- CaGdLi₂Pb₂ (C2/m): DFT-HSE06 unit cell volume (12 atoms) 305.2 Å³
- MgZn4O5 (I-4): MACE-MPA-0 (machine-learned potential) unit cell volume 247.2 Å³, number of formula units Z 2, volume per atom 12.36 Å³
- KHI2 (I4/mcm): rSCAN unit cell volume 559.4 Å³, number of atoms in the cell 16, volume per atom 34.96 Å³
- ZrTi₂Ru (P4mm): r2SCAN+SOC cell volume (4 atoms) 69.05 Å³
- CsTaMoSe₂S₂ (Pmm2): r2SCAN+rVV10 volume of the conventional unit cell (14 atoms) 343.8 Å³
- Sn₂GeSi (P4̄m2): GFN1-xTB (tight binding) volume of the unit cell (4 atoms) 111.7 Å³
- LaMgTiN₃ (Cmcm): DFT-r2SCAN unit cell volume 314.2 Å³, number of formula units Z 4, volume per atom 13.09 Å³
- Ag2GeS2Te (Cmc21): MACE-MPA-0 (machine-learned potential) conventional cell volume 625.2 Å³, number of atoms in the cell 24, volume per atom 26.05 Å³
- Na₂CaTi₂O₅ (C2/m): DFT-r2SCAN cell volume V (40 atoms) 450.8 Å³
- Ti₂MoIr₂CoAl₂ (P4̄m2): DFT-PBEsol unit cell volume (Z = 1) 110.4 Å³
- InP (P63/mmc): DFT-r2SCAN unit cell volume 84.35 Å³, number of formula units Z 2
- Sn (Pm3̄m): PET-MAD-S 1.6 (machine-learned potential) volume of the conventional unit cell 28.61 Å³, number of atoms in the cell 1
- Cs₂Na₂SIBr (I4mm): DFT-r2SCAN conventional cell volume 560.9 Å³, number of atoms in the cell 14
- LuYO3 (P3m1): DFT-r2SCAN volume of the unit cell (5 atoms) 64.72 Å³, volume per atom 12.94 Å³
- SrCaSCl₂ (P2/m): vdW-DF-C09 conventional cell volume 266.8 Å³, number of atoms in the cell 10
- hexagonal close-packed Re: PET-OMAD-S (machine-learned potential) volume of the conventional unit cell 29.12 Å³, number of atoms in the cell 2
- LiGaO₂ (Cmmm): SevenNet-l3i5 (machine-learned potential) cell volume (Z = 4) 185.9 Å³
- Na₆CS (Pmmm): WC unit cell volume 214.0 Å³, number of formula units Z 1
- Cs₂Ni₃C₁₄Bi₄ (P6/m): DFT-r2SCAN unit-cell volume (Z = 1) 455.4 Å³, volume per atom 19.80 Å³
- L12 Fe₃Ga (Pm3̄m): MACE-MPA-0 (machine-learned potential) cell volume (Z = 1) 49.05 Å³, volume per atom 12.26 Å³
- TlNa₂AgO₂ (I4/mmm): DFT-r2SCAN conventional cell volume (12 atoms) 201.0 Å³
- Ta8Ir (R-3): optB86b-vdW unit cell volume (hexagonal axes) 468.2 Å³, number of formula units Z 3
- MgAuGa (P6̄2m): DFT-r2SCAN volume of the conventional unit cell 159.1 Å³, number of formula units Z 3
- KNa₃Se₂ (P4̄m2): DFT-PBEsol unit cell volume (6 atoms) 172.9 Å³, volume per atom 28.81 Å³